Computed values

Ga3AlSbAs3 (Pm) by MACE-MPA-0 (machine-learned potential) -> volume of the conventional unit cell 200.5 Å³, number of formula units Z 1